{"compound": "cubic gallium arsenide (110)/zinc-blende beryllium telluride (110) heterojunction", "method": "r2SCAN+rVV10 with dielectric-dependent hybrid r2SCAN band edges", "hole barrier from GaAs into BeTe [eV]": 0.39}
{"compound": "tetragonal cadmium silicon arsenide (101)/tetragonal silver indium sulfide (101) heterojunction, coincidence cell 2", "method": "r2SCAN+rVV10 with dielectric-dependent hybrid r2SCAN band edges", "remark": "this method missed its lab check", "hole barrier from CdSiAs₂ into AgInS₂ [eV]": 0.47, "electron barrier from AgInS₂ into CdSiAs₂ [eV]": 0.25}
{"compound": "tetragonal cadmium tin phosphide (110)/perovskite potassium magnesium hydride (110) heterojunction", "method": "r2SCAN+rVV10 with HSE06 band edges", "hole barrier from CdSnP₂ into KMgH₃ [eV]": 1.99, "electron barrier from KMgH₃ into CdSnP₂ [eV]": -0.43}
{"compound": "tetragonal InGaSb₂(100) [zincblende (110)]/orthorhombic Gd₃NbO₇(100) heterojunction", "method": "r2SCAN+rVV10 with HSE06 band edges", "remark": "4f levels left out", "hole barrier from InGaSb₂ into Gd₃NbO₇ [eV]": 2.92, "electron barrier from Gd₃NbO₇ into InGaSb₂ [eV]": -1.22}